TiV3O8 in Pmmm / PET-OMat-S (machine-learned potential) / cell volume: 124.7 Å³ / number of atoms in the cell: 12 / volume per atom: 10.40 Å³
A-type neodymium sesquioxide / r2SCAN / cell volume (Z = 1): 77.45 Å³